- In1 Pd3 Sn2 in P6₃/mmc: DFT-PBEsol cell volume 240.5 Å³, number of atoms in the cell 12